Calculated properties

[r2SCAN] Ag(AsF₆)F(001) surface (Pnma), 2 F (out of AsF₂) termination above F, As (out of AsF₂) and F: empty surface states below conduction bottom = 0.55 eV, tensile surface stress averaged over directions = 0.6 N/m